First-principles data

- CuGaPt3 in C2/c, no. 15: r²SCAN unscreened Drude plasma energy 5.35 eV, smallest eigenvalue of the unscreened plasma frequency tensor 4.48 eV, plasmonic figure of merit −ε′/ε″ at 633 nm 0.45, solar absorptivity of the opaque material 35 %, daylight transmission at 10 nm thickness 28 %, hyperbolic bandwidth 0.00 eV
- BaN7Zr5 in Cmcm, no. 63: r²SCAN unscreened Drude plasma energy 2.30 eV, smallest eigenvalue of the unscreened plasma frequency tensor 0.66 eV, lowest-energy plasmon 1.20 eV, extent of the optically clear region above the plasmon energy 0.11 eV, solar absorptivity of the opaque material 69 %, daylight transmission at 10 nm thickness 78 %
- Bi2Ge2Mg5 in Cmce, no. 64: r²SCAN unscreened Drude plasma energy 3.15 eV, smallest eigenvalue of the unscreened plasma frequency tensor 1.91 eV, lowest-energy plasmon 14.15 eV, solar absorptivity of the opaque material 44 %, daylight transmission at 10 nm thickness 15 %, hyperbolic bandwidth 0.00 eV
- PtRuTa2 in C2/m, no. 12: r²SCAN unscreened Drude plasma energy 4.57 eV, smallest eigenvalue of the unscreened plasma frequency tensor 3.45 eV, lowest-energy plasmon 15.03 eV, solar absorptivity of the opaque material 39 %, daylight transmission at 10 nm thickness 18 %, hyperbolic bandwidth 0.00 eV
- Ca2LaZn3 in Cmmm, no. 65: r²SCAN unscreened Drude plasma energy 3.31 eV, smallest eigenvalue of the unscreened plasma frequency tensor 2.92 eV, lowest-energy plasmon 11.55 eV, plasmonic figure of merit −ε′/ε″ at 633 nm 0.45, solar absorptivity of the opaque material 36 %, daylight transmission at 10 nm thickness 31 %
- Ga2La3Pd4 in C2/m, no. 12: r²SCAN unscreened Drude plasma energy 3.34 eV, smallest eigenvalue of the unscreened plasma frequency tensor 2.62 eV, lowest-energy plasmon 11.70 eV, plasmonic figure of merit −ε′/ε″ at 633 nm 0.34, solar absorptivity of the opaque material 41 %, daylight transmission at 10 nm thickness 37 %
- La3Ni4Zn2 in C2/m: r²SCAN unscreened Drude plasma energy 2.77 eV, smallest eigenvalue of the unscreened plasma frequency tensor 2.35 eV, lowest-energy plasmon 12.24 eV, plasmonic figure of merit −ε′/ε″ at 633 nm 0.02, solar absorptivity of the opaque material 40 %, daylight transmission at 10 nm thickness 22 %
- GaGeY in I41md, no. 109: r²SCAN unscreened Drude plasma energy 2.83 eV, lowest-energy plasmon 15.06 eV, plasmonic figure of merit −ε′/ε″ at 633 nm 0.07, solar absorptivity of the opaque material 43 %, daylight transmission at 10 nm thickness 25 %, hyperbolic bandwidth 0.00 eV